First-principles data

r²SCAN gives LaNiPdSi2 (I-4m2, No. 119) an ε_1 at 633 nm of 1.3 and an ε″(633 nm) of 9.4. r2SCAN+rVV10 gives Na3BaSr2Sb3 (Amm2, No. 38) a bulk modulus K of 32 GPa. PBEsol predicts that Pt12AlSi3 (P4/mmm, No. 123) (remark: without LO-TO splitting) has a highest Γ-point phonon frequency of 269 cm⁻¹. r2SCAN+rVV10 predicts that Co2Zr2TaN5 (P1, No. 1) has a largest atom-resolved magnetic moment of 1.92 μB, a volume magnetization μ_0M of 0.00 T and a lowest energy among non-FM spin configurations, referenced to FM of -41 meV per magnetic atom. HSE06 gives Zr vacancy in ZrAuIn (F-43m) a (-/2-) defect level above the top of the valence band of 0.53 eV, a (-/2-) defect level below the bottom of the conduction band of 0.15 eV, a (2-/3-) defect level above the top of the valence band of 0.61 eV and a (2-/3-) defect level below the bottom of the conduction band of 0.07 eV. r²SCAN predicts that Ba2LuRuO6 (Fm-3m) has a ∂E_g/∂p of -9.7 meV/GPa, a calculated change in band gap per unit volumetric strain of 1.49 eV, a calculated rate of change of the minimum vertical gap with the natural logarithm of volume of 1.52 eV, a logarithmic volume derivative of the magnetic moment of 0.17 and a K of 154 GPa. r2SCAN + SOC predicts that holes in CuGeSiP3 (Cm) (remark: The undoped crystal's own electrons and holes change the coefficient by 10 μV/K or more up to 10²⁰ per cm³ at 300 K, up to 10²⁰ at 600 K and up to 10²⁰ at 900 K, and the second set's often at heavier doping and lower temperature too. Those values, of which some even have their sign reversed, hang on the overlap, and on giving electrons and holes the same relaxation time. r2SCAN can close a real gap. HSE06 gives these bands a gap of 0.37 eV) has an absolute Seebeck coefficient S(T = 300 K) at doping level N = 1e+18 cm⁻³ of -12 uV/K, an absolute Seebeck coefficient S(T = 300 K) at doping level N = 1e+19 cm⁻³ of 0 uV/K, an absolute Seebeck coefficient S(T = 300 K) at doping level N = 1e+20 cm⁻³ of 76 uV/K and an absolute Seebeck coefficient S(T = 300 K) at doping level N = 1e+21 cm⁻³ of 18 uV/K. PBEsol predicts that AgTi5 (P-6m2, No. 187) (remark: doubtful) has a ρ_0 × λ (∥ c) of 75.74 10⁻¹⁶ Ω m². PBEsol gives TaMoW6 (Cmmm, No. 65) a lowest optical-branch frequency at the BZ center (negative for an imaginary mode) of 138.9 cm⁻¹, an electron-phonon coupling strength λ of 0.224 and a 300 K electron mean free path of 21.52 nm. r²SCAN gives Nb2F5 (Im-3m) a bulk-to-shear modulus ratio of 2.08, a longitudinal acoustic velocity of 4.92 km/s, a shear wave velocity of 2.67 km/s, an average sound velocity of 2.97 km/s, a Debye temperature θ_D of 375 K and a minimum lattice thermal conductivity κ_min of 1.0 W/(m·K). r²SCAN gives Ni6PtCu2 (C2/m) a resistivity × MFP, worst axis of 10.6 ×10⁻¹⁶ Ω m² and a spin polarisation of the current of 62 %. r2SCAN+U predicts that langasite Ba3Co3(TeO6)(PO4)2 has an average volume per atom of 14.5 Å³ per atom. r2SCAN+rVV10 predicts that La4SnBiO (Cmcm, No. 63) has a bulk modulus K of 59 GPa. r²SCAN predicts that monoclinic Cu2O(SeO3) (temperature: 300 K) has a κ_ph of 3.7 W/(m·K), a lattice thermal conductivity κ_pure of isotopically pure material of 3.8 W/(m·K), a phonon thermal conductivity κ_ph in grains of size 100 nm of 2.5 W/(m·K), a phonon thermal diffusivity of 1.5 mm²/s, a C_V/V of 2.54 MJ/(m³ K) and a mode-heat-capacity-weighted average anharmonic linewidth as a percentage of frequency of 1.8. rev-vdW-DF2 gives TlGaSSe (P3m1) (+2.25% uniaxial strain along [1-100]) (remark: doubtful: the gap is so narrow that the bands may be crossed or inverted) a calculated minimum direct band gap of 0.164 eV. r2SCAN + SOC gives Cu2MgIn2S5 (Cm) (remark: The undoped crystal's own electrons and holes change the coefficient by 10 μV/K or more up to 10¹⁹ per cm³ at 600 K and up to 10¹⁹ at 900 K, and the second set's often at heavier doping and lower temperature too. Those values, of which some even have their sign reversed, hang on the gap, and on giving electrons and holes the same relaxation time. r2SCAN usually makes a gap too narrow) a thermoelectric power of the undoped crystal at 300 K with density-of-states scattering of -658 uV/K, a thermoelectric power of the undoped crystal at 600 K with density-of-states scattering of -326 uV/K and a thermoelectric power of the undoped crystal at 900 K with density-of-states scattering of -219 uV/K.